## intermetallic BaPd2Bi2 [P4/mmm]
PBEsol results
cell volume (Z = 1): 133.5 Å³
volume per atom: 26.70 Å³

## GeS2 [I-42d]
r2SCAN results
conventional cell volume (12 atoms): 289.3 Å³

## SnSi2CGe2 [Imm2]
PET-MAD-S 1.6 (machine-learned potential) results
unit-cell volume (Z = 2): 229.1 Å³

## palladium tin fluoride (PdSnF6) [R-3]
r2SCAN results
volume of the unit cell (hexagonal axes): 338.4 Å³
number of atoms in the cell: 24
volume per atom: 14.10 Å³

## lanthanum bismuth oxide (LaBiO4) [C2/c]
r2SCAN results
volume of the conventional unit cell: 356.7 Å³
number of formula units Z: 4

## intermetallic Li2CuSn [F-43m]
r2SCAN results
unit-cell volume: 245.0 Å³
number of formula units Z: 4
volume per atom: 15.31 Å³

## In4GaN5 [I-4]
r2SCAN results
volume of the conventional unit cell (20 atoms): 293.1 Å³

## intermetallic La2Ir2Au [Immm]
r2SCAN results
volume of the unit cell: 226.4 Å³
number of formula units Z: 2
volume per atom: 22.64 Å³

## sodium lanthanum bismuth oxide (NaLaBi2O6) [R3]
PBEsol results
volume of the conventional unit cell (hexagonal axes, 30 atoms): 461.5 Å³

## intermetallic VW [P21/m]
SCAN results
cell volume: 57.55 Å³
number of formula units Z: 2

## strontium yttrium copper oxide (Sr2YCu3O6) [P4/mmm]
r2SCAN+U results
volume of the unit cell (Z = 1): 165.7 Å³

## intermetallic Sc2HfAu2 [P-3m1]
TM results
volume of the unit cell: 107.6 Å³
number of formula units Z: 1

## PtCu2Au7AlO2 [R3m]
r2SCAN+rVV10 results
conventional cell volume (hexagonal axes): 561.2 Å³
number of formula units Z: 3

## Ni3Pt3Sn2 [Pmmm]
r2SCAN results
volume of the conventional unit cell: 116.6 Å³
number of atoms in the cell: 8

## KSrY(BO3)2 [R3m]
HSE06 results
conventional cell volume (hexagonal axes, Z = 3): 434.6 Å³

## barium strontium cobalt oxide (BaSrCo3O5) [Imm2]
PET-OMat-S (machine-learned potential) results
conventional cell volume: 277.9 Å³
number of atoms in the cell: 20